HSE06 with spin-orbit coupling gives GeSe (Cmc21) an excess of the least direct gap over the band gap by HSE06 with spin-orbit coupling of 0.00 eV and a narrowing of HSE06's band gap by spin-orbit coupling of 0.09 eV.